First-principles data

At the r²SCAN level, rhombohedral AlPtSr2O6 [R-3m, #166] shows a spin polarization of the current of -99 %. According to r²SCAN, rhombohedral Pu3RhNa3S8 [R-3m, #166] has a spin polarization of the current of 100 %.